First-principles data

Task: estimate the PBE result for CaSc2NbO6 (R32, no. 155).
Answer: conventional cell volume (hexagonal axes) 381.7 Å³ and number of atoms in the cell 30

Task: estimate the r2SCAN-L result for Ti3Cu2Al (P4/mmm).
Answer: conventional cell volume (6 atoms) 88.68 Å³

Q: What does r²SCAN give for Na3AsS4 (P-42_1c, no. 114)?
A: The conventional cell volume is 352.5 Å³, the number of formula units Z is 2 and the volume per atom is 22.03 Å³.

Task: estimate the r²SCAN result for Be2B2PN5 (C2).
Answer: conventional cell volume 139.0 Å³, number of formula units Z 2 and volume per atom 6.950 Å³

Task: estimate the r2SCAN+D4 result for AlSbBr6 (C2/m).
Answer: conventional cell volume (32 atoms) 1129 Å³

Task: estimate the PET-OMat-S (machine-learned potential) result for Cu3Si2 (R-3m, no. 166).
Answer: conventional cell volume (hexagonal axes, Z = 3) 188.8 Å³

Q: What does PET-OMAD-S (machine-learned potential) give for YPd4CuGa2 (P4/mmm, no. 123)?
A: The conventional cell volume (Z = 1) is 122.8 Å³.

Q: What does r²SCAN give for hexagonal OsB?
A: The conventional cell volume (2 atoms) is 20.62 Å³.